Calculated properties

GaInAg₂Se₄ in I4̄, tetragonal / r²SCAN+rVV10 and r²SCAN / directionally averaged high-frequency permittivity 8.01
As₂Te₂Se in R3̄m, rhombohedral / r²SCAN+rVV10 and r²SCAN / directionally averaged high-frequency permittivity 33.92
half-Heusler PtDySb / DFT-r2SCAN / directionally averaged high-frequency permittivity 17.94
CuLuO₃ in Pnma, orthorhombic / DFT-r2SCAN / directionally averaged high-frequency permittivity 9.95